First-principles data

[DFT-HSE06] Si2SnGe (Cc): shortest distance from Ge to its first shell of neighbours = 2.413 Å, longest distance from Ge to its first shell of neighbours = 2.634 Å